Simulation summary

formula & symmetry & theory & result \\
\hline
Ba5P2O2 & Ima2 & r²SCAN+rVV10 & ∂E_g/∂p 30.7 meV/GPa; theoretical hydrostatic deformation potential of the gap (dE_g/dlnV) -1.37 eV; theoretical volume deformation potential of the minimum direct band gap -1.46 eV; K 44.6 GPa \\
BaSrAgBi & F-43m & r²SCAN+rVV10 & ∂E_g/∂p -30.3 meV/GPa; theoretical hydrostatic deformation potential of the gap (dE_g/dlnV) 1.01 eV; theoretical volume deformation potential of the minimum direct band gap 0.89 eV; K 33.4 GPa \\
MnGa2TeS3 & P1 & DFT (r2SCAN) & ∂E_g/∂p -39.1 meV/GPa; theoretical hydrostatic deformation potential of the gap (dE_g/dlnV) 1.59 eV; volume dependence of the magnetic moment, ∂ln m/∂ln V 0.06; K 40.6 GPa \\
In2WO4 & P-3m1 & r²SCAN+U & ∂E_g/∂p -206 meV/GPa; theoretical hydrostatic deformation potential of the gap (dE_g/dlnV) 5.30 eV; theoretical volume deformation potential of the minimum direct band gap 5.45 eV; K 25.7 GPa \\